DFT results

Compound	Symmetry	Functional	Result
CsNaSn	P-3m1	r2SCAN+rVV10	sliding energy barrier 0.11 meV Å⁻²; sliding barrier ΔE_slide (larger value if there are two inequivalent gaps) 0.11 meV Å⁻²
Zn2P2Se6	C2/c	r2SCAN+U+rVV10	sliding energy barrier 0.78 meV Å⁻²; sliding barrier ΔE_slide (larger value if there are two inequivalent gaps) 0.78 meV Å⁻²
Ba2N	P63mc	r2SCAN+rVV10	sliding energy barrier 0.02 meV Å⁻²; sliding barrier ΔE_slide (larger value if there are two inequivalent gaps) 0.02 meV Å⁻²
ScSbS3	P2_1/m	r2SCAN+D4	sliding energy barrier 1.13 meV Å⁻²
Mn2Ga2Se5	P-3m1	r2SCAN+rVV10	sliding energy barrier 1.47 meV Å⁻²
CaTa2F12	P2_1	r2SCAN+rVV10	sliding energy barrier 1.71 meV Å⁻²; sliding barrier ΔE_slide (larger value if there are two inequivalent gaps) 1.71 meV Å⁻²
TmGaS3	Ama2	r2SCAN+rVV10	sliding energy barrier 2.77 meV Å⁻²; sliding barrier ΔE_slide (larger value if there are two inequivalent gaps) 2.77 meV Å⁻²
Ba2Ga	I4/mmm	vdW-DF3-opt2	sliding energy barrier 8.00 meV Å⁻²; sliding barrier ΔE_slide (larger value if there are two inequivalent gaps) 8.00 meV Å⁻²
C2O	Cmcm	r2SCAN+D4	sliding energy barrier 2.65 meV Å⁻²; sliding barrier ΔE_slide (larger value if there are two inequivalent gaps) 2.65 meV Å⁻²
Gd2BiI2	P-3m1	r2SCAN+rVV10	sliding energy barrier 1.37 meV Å⁻²; sliding barrier ΔE_slide (larger value if there are two inequivalent gaps) 1.37 meV Å⁻²
NbSeS	P-3m1	r2SCAN+rVV10	sliding energy barrier 1.85 meV Å⁻²; sliding barrier ΔE_slide (larger value if there are two inequivalent gaps) 2.78 meV Å⁻²
2H-VSe2	P63/mmc	r2SCAN+rVV10	sliding energy barrier 1.45 meV Å⁻²; sliding barrier ΔE_slide (larger value if there are two inequivalent gaps) 1.45 meV Å⁻²